DFT results

We ran r2SCAN on amorphous Fe0.58B0.35W0.07 (remark: a learned potential made the glass) and found that its ρ is 8.31 g/cm3.